First-principles data

Q: What does DFT (r2SCAN) give for BaCaGa₂Al₂ (#164)?
A: The ħω_p (intraband, unscreened) is 2.93 eV, the lowest bare plasma energy over all polarisations is 2.20 eV, the lowest plasmon excitation energy is 11.20 eV, the plasmonic quality factor −ε1/ε2 at 633 nm is 0.13, the solar absorptivity of the opaque material is 51 % and the T_vis of a 10 nm film is 43 %.

Task: estimate the DFT (PBEsol) result for Sc₄SeS₂ (#166).
Answer: E_f -1.6 eV atom⁻¹

Q: What does hybrid DFT (HSE06) give for La3AlVSe7 (P63)?
A: The calculated band gap is 2.6 eV.

Task: estimate the r2SCAN + SOC result for Cu2HgSnSe2S2 (Fmm2) (remark: The undoped crystal's own electrons and holes change the coefficient by 10 μV/K or more up to 10¹⁹ per cm³ at 300 K, up to 10²⁰ at 600 K and up to 10²⁰ at 900 K, and the second set's often at heavier doping and lower temperature too. Those values, of which some even have their sign reversed, hang on the gap, and on giving electrons and holes the same relaxation time. r2SCAN usually makes a gap too narrow. HSE06 gives these bands a gap of 0.54 eV).
Answer: undoped thermopower at room temperature with ∇T along a -67 uV/K, undoped thermopower at 600 K with ∇T along a -41 uV/K, undoped thermopower at 900 K with ∇T along a -48 uV/K, intrinsic b-axis thermopower at room temperature -115 uV/K, intrinsic b-axis thermopower at 600 K -70 uV/K and intrinsic b-axis thermopower at 900 K -66 uV/K

Task: estimate the r2SCAN with HSE06 band edges result for Geᵢ in Ag₂GeS₃ (#36) (under the most favorable growth conditions for the defect) (remark: further charges may be stable).
Answer: defect formation energy at mid-gap 1.84 eV

Q: What does hybrid DFT (HSE06) give for magnesium pyrosulfate (MgS₂O₇) (#2)?
A: The ion-clamped dielectric constant is 2.20, the real part of the refractive index is 1.48, the optical anisotropy Δn is 0.036, the optical reflectivity at photon energies below Eg is 0.038 and the electronic polarisability is 9.19 Å³ per formula unit.

Q: What does r2SCAN and r2SCAN+rVV10 give for ordered Sb₂Se₁.₅S₁.₅ (#26) (remark: signs depend on the cell's orientation)?
A: The lattice-mediated part of the Pockels coefficient r42 is 2.59 pm/V, the lattice-mediated part of the Pockels coefficient r51 is 2.62 pm/V, the lattice-mediated part of the Pockels coefficient r23 is 0.17 pm/V, the lattice-mediated part of the Pockels coefficient r33 is -0.19 pm/V and the lattice-mediated part of the Pockels coefficient r13 is -0.02 pm/V.

Task: estimate the r2SCAN+U result for BiFeIn₂O₆ (#146).
Answer: average vibrational frequency of the bismuth atoms 106 cm^-1, average vibrational frequency of the iron atoms 230 cm^-1, average vibrational frequency of the indium atoms 169 cm^-1 and average vibrational frequency of the oxygen atoms 383 cm^-1

Q: What does r2SCAN+rVV10 give for tantalum carbide (100)/BaMg₂As₂(101̄1) (remark: this method failed a lab check: work of separation)?
A: The interfacial work of separation is 0.784 J/m².

Q: What does r2SCAN+rVV10 give for Rb₂AuVS₄ (#70)?
A: The E_above_hull is 35 meV per atom, the atomization energy per atom is 3.90 eV atom⁻¹, the ρ is 4.21 g/cm^3 and the ΔEf with SOC is -1.060 eV atom⁻¹.

Q: What does r2SCAN+D3(BJ) give for YBrClI (#2) (uniaxially strained by -1% along [010]) (remark: doubtful)?
A: The harmonic average of the effective mass of holes over crystal directions is 0.787 m₀.

Task: estimate the r2SCAN+U result for Cd₄CrPaO₈ (#160).
Answer: AFM–PM transition temperature TN 3.6 K, magnetic transition temperature (MFA) 4.5 K, Curie-Weiss temperature θCW 0.78 K, spin wave (SW) bandwidth WSW 1.0 meV and maximum magnon velocity v_max 0.29 km s⁻¹

Task: estimate the hybrid DFT (HSE06) result for Na₂TlNpCl₆ (#146).
Answer: calculated min. direct gap 3.84 eV

Q: What does DFT (r2SCAN) give for Zr2B (Cmcm)?
A: The principal component of the electric field gradient at the boron site is 0.24 ×10²¹ V/m², the ηQ(B) is 0.78, the magnitude of the B quadrupole coupling constant is 0.234 MHz and the highest pure quadrupole resonance frequency of boron is 0.128 MHz.

Task: estimate the DFT (PBEsol) result for SrPt₄Bi₆ (#15).
Answer: E_f -0.3 eV atom⁻¹

Q: What does DFT (r2SCAN) give for MoNiPt₂ (#139)?
A: The G is 122 GPa, the E is 320 GPa, the ν is 0.31, the ρ is 16.1 g/cm^3, the bulk modulus is 278 GPa and the elastic anisotropy index Aᵁ is 0.96.